Calculated properties

We ran AMSET without the carriers' screening of phonons (r2SCAN's bands fitted to HSE06's, with spin-orbit coupling) on K2ZnTe2 [#72] and found that its share of polar phonons in the pure crystal's scattering of electrons at 600 K is 98 %, its ratio of the best axis's peak power factor with electrons at 600 K by AMSET to the worst axis's at that doping is 8.7, its peak power factor with electrons at 600 K by AMSET along the best axis is 8.6 μW/(cm K²), its conductivity with 10¹⁹ electrons per cm³ at 600 K by AMSET is 7 S/cm and its mobility with 10¹⁹ electrons per cm³ at 600 K by AMSET is 4 cm²/(V s).
When CuIn5Se4S4 [#111] is calculated with AMSET without the carriers' screening of phonons (r2SCAN's bands fitted to HSE06's, with spin-orbit coupling), the share of polar phonons in the pure crystal's scattering of electrons at 600 K is 97 %, the ratio of the best axis's peak power factor with electrons at 600 K by AMSET to the worst axis's at that doping is 1.1, the peak power factor with electrons at 600 K by AMSET along the best axis is 4.2 μW/(cm K²), the conductivity with 10¹⁹ electrons per cm³ at 600 K by AMSET is 110 S/cm and the mobility with 10¹⁹ electrons per cm³ at 600 K by AMSET is 69 cm²/(V s).
When antimony tritelluride [#62] (temperature: 600, bands: hse06, carriers: electrons, doping: 19) is calculated with AMSET without the carriers' screening of phonons (r2SCAN's bands fitted to HSE06's, with spin-orbit coupling), the share of polar phonons in the pure crystal's scattering of electrons at 600 K is 91 %, the rate at which polar phonons scatter electrons in the pure crystal at 600 K is 64.9 per ps, the conductivity with 10¹⁹ electrons per cm³ at 600 K by AMSET is 144 S/cm and the Seebeck coefficient with 10¹⁹ electrons per cm³ at 600 K by AMSET is -285 μV/K.
When Cu2BeSiS4 [#121] is calculated with AMSET without the carriers' screening of phonons (r2SCAN's bands fitted to HSE06's, with spin-orbit coupling), the share of polar phonons in the pure crystal's scattering of electrons at 600 K is 91 %, the ratio of the best axis's peak power factor with electrons at 600 K by AMSET to the worst axis's at that doping is 2.8, the peak power factor with electrons at 600 K by AMSET along the best axis is 35.5 μW/(cm K²), the conductivity with 10¹⁹ electrons per cm³ at 600 K by AMSET is 35 S/cm and the mobility with 10¹⁹ electrons per cm³ at 600 K by AMSET is 22 cm²/(V s).